Computed values

When crystalline Mo3HfN4 on amorphous ZrO2 with 4.5 O/nm² between them is calculated with r²SCAN with HSE06 band edges (remark: a learned potential made the glass; doubtful), the barrier height ΦBp is 3.094 eV.
When MgPd5S (space group P4/mmm) is calculated with r2SCAN, the minimum palladium–sulfur bond distance d_min is 2.45 Å and the minimum magnesium–palladium bond distance d_min is 2.79 Å.
When Rh2Pt8Zn (space group C2/m) is calculated with r2SCAN, the D(EF) with spin-orbit interaction is 1.28 per eV per atom and the cohesive energy including spin-orbit coupling is 4.97 eV atom⁻¹.
When MoAl (space group P4/nmm) (no spin) is calculated with r2SCAN, the calculated density is 6.70 g/cc, the energy of cohesion is 4.86 eV atom⁻¹ and the DOS at EF is 0.426 per eV per atom.
We ran r²SCAN+rVV10 on AgInTeSe (space group Cc) and found that its principal EFG component Vzz at the Te site is -26.9 ×10²¹ V/m², its asymmetry parameter η of the Te EFG tensor is 0.61, its principal EFG component Vzz at the Se site is -15.0 ×10²¹ V/m² and its asymmetry parameter η of the Se EFG tensor is 0.83.
We ran PET-OMat-S (machine-learned potential) on YSH (space group P6_3/mmc) (on the lattice of CeSH) and found that its lowest q = 0 optical phonon frequency ν_opt (minus sign if imaginary) is 97.97 cm⁻¹.
We ran HSE06 on Hf2MoIn (space group P4/mmm) (at 2 GPa) and found that its calculated energy gap is 0.0 eV.
When Zn3P2S8 (space group P-4n2) is calculated with r2SCAN, the principal EFG component Vzz at the P site is -2.66 ×10²¹ V/m² and the asymmetry parameter η of the P EFG tensor is 0.89.
We ran the filling of voids (a learned potential's choice of filling) on La2OSe2 (space group P2_1/c) (element: H) and found that its hydrogen uptake in atoms per formula unit is 1.
When a neutral Y_Co center (next to 1 Co) in Y3Co3In (space group Cmcm) (42-atom cell, from the pure elements) is calculated with r2SCAN, the E_form is 1.4 eV.
When AgMn3Cr8S16 (space group R3m) is calculated with r2SCAN, the principal EFG component Vzz at the Ag site is -0.29 ×10²¹ V/m² and the asymmetry parameter η of the Ag EFG tensor is 0.00.
We ran HSE06 on La3ZnGaSe7 (space group P6_3) and found that its calculated energy gap is 2.5 eV.
When VMo2PtSe8 (space group P2/m) is calculated with rev-vdW-DF2, the atomic volume is 21 Å3/atom.
We ran r2SCAN on CuPbAsO4 (space group P-1) and found that its lowest q = 0 optical phonon frequency ν_opt (minus sign if imaginary) is 50.31 cm⁻¹, its ε∞ (isotropic average) is 4.289 and its long-wavelength index of refraction (isotropic average) is 2.071.
We ran r²SCAN+rVV10 on C8H12N6NiO6 (space group P2_1/c) and found that its principal EFG component Vzz at the Ni site is -4.12 ×10²¹ V/m², its asymmetry parameter η of the Ni EFG tensor is 0.05, its magnitude of the Ni quadrupole coupling constant is 16.1 MHz and its Ni NQR frequency ν_NQR (highest line) is 8.06 MHz.
We ran r2SCAN on Eu3Ga4Ge6 (space group C2/m) and found that its unscreened Drude plasma energy is 1.44 eV, its unscreened plasma energy (minimum over polarisation directions) is 0.73 eV, its lowest bulk plasmon energy is 14.17 eV, its solar absorptance at zero transmittance is 50 %, its T_lum (film thickness 10 nm) is 18 % and its width of the energy range where the principal components of Re ε differ in sign is 0.00 eV.